First-principles data

## Pt₃Te₂ (platinum telluride) (I4/mmm), sheet, 1 monolayer
rev-vdW-DF2 results
remark: doubtful: it includes the strain energy of another functional's geometry
enthalpy of formation: 0.1 eV per atom

## ScIr3B4 (P63/m)
r²SCAN+rVV10 results
enthalpy of formation: -0.6 eV per atom

## BeYb₂Si₂O₇ (P4̄2₁m)
r²SCAN results
enthalpy of formation: -3.2 eV per atom

## Ti-Tc-Ag compound Ti₃Tc₂Ag₇ (P4/mmm)
PBEsol results
enthalpy of formation: -0.2 eV per atom

## TiSe₂ (titanium selenide) (I4₁/amd)
WC results
enthalpy of formation: -1.0 eV per atom

## Li-Tc compound LiTc (P6̄m2)
r²SCAN results
enthalpy of formation: 0.3 eV per atom

## Rb3UTaO7 (Cmcm)
r²SCAN results
enthalpy of formation: -2.8 eV per atom

## RbTh₂Se₆ (rubidium thorium selenide) (Immm)
r²SCAN results
enthalpy of formation: -1.7 eV per atom

## VOCl₂ (C2/c)
r²SCAN+U+rVV10 results
enthalpy of formation: -1.8 eV per atom
observed: VOCl2 (Immm): formation enthalpy -165 kcal/mol (298 K)

## Rb₆CdO₄ (rubidium cadmium oxide) (P6₃mc)
r²SCAN+rVV10 results
enthalpy of formation: -1.2 eV per atom

## HfNi2ZnSb2 (R3m)
r²SCAN results
enthalpy of formation: -0.5 eV per atom

## K₄BeAs₂ (potassium beryllium arsenide) (R3̄m)
LDA results
remark: doubtful: it includes the strain energy of another functional's geometry
enthalpy of formation: -0.4 eV per atom

## La2SiCl2 (P-3m1)
r²SCAN results
enthalpy of formation: -1.9 eV per atom

## Ni3Se2S (Cm)
r²SCAN results
enthalpy of formation: -0.4 eV per atom

## Hf₂InN (hafnium indium nitride) (P6₃/mmc)
r²SCAN results
enthalpy of formation: -1.1 eV per atom

## CoGe (cobalt germanide) (P6̄2m)
r²SCAN results
enthalpy of formation: -0.1 eV per atom

## fluorite-type Sn₂Pt
MACE-MPA-0 (machine-learned potential) results
enthalpy of formation: -0.5 eV per atom

## SnW₃O₉ (tin tungsten oxide) (Cmcm)
r²SCAN results
enthalpy of formation: -2.1 eV per atom

## IrB₂ (iridium boride) (C2/m)
r²SCAN+rVV10 results
enthalpy of formation: 0.0 eV per atom

## Al₂Ba₂GeSi (P6̄m2)
r²SCAN results
enthalpy of formation: -0.5 eV per atom

## RbKO (rubidium potassium oxide) (F4̄3m)
r²SCAN+rVV10 results
enthalpy of formation: -1.2 eV per atom

## BaSrSnO₄ (barium strontium tin oxide) (P4/nmm)
r²SCAN results
enthalpy of formation: -2.6 eV per atom

## Sc₃AlO₆ (scandium aluminum oxide) (Cmc2₁)
PBE results
enthalpy of formation: -3.3 eV per atom

## YPd2Be2 (P4/mmm)
r²SCAN results
enthalpy of formation: -0.6 eV per atom

## Ni-Al compound NiAl (C2/m)
r²SCAN results
enthalpy of formation: -0.4 eV per atom
observed: NiAl (Pm-3m): formation enthalpy -117.6 kJ/mol (298 K, solid alloy from solid Ni and Al)

## Rb₂Ti₆O₁₃ (rubidium titanium oxide) (C2/m)
HSE06 results
enthalpy of formation: -3.0 eV per atom

## NbMoO₇Cl (P1)
r²SCAN+rVV10 results
enthalpy of formation: -1.7 eV per atom

## MgMnTe₂ (magnesium manganese telluride) (Pna2₁)
r²SCAN+rVV10 results
enthalpy of formation: -0.8 eV per atom

## Li₃B₄ (lithium boride) (R3̄m)
r²SCAN+rVV10 results
enthalpy of formation: -0.1 eV per atom

## Ca-Ga-Sn compound CaGaSn (P6̄m2)
r²SCAN results
enthalpy of formation: -0.6 eV per atom

## BeSc₂S₄ (beryllium scandium sulfide) (Fd3̄m)
r²SCAN results
enthalpy of formation: -1.8 eV per atom

## GeSbSe₂I (C2/m)
optB86b-vdW results
enthalpy of formation: -0.3 eV per atom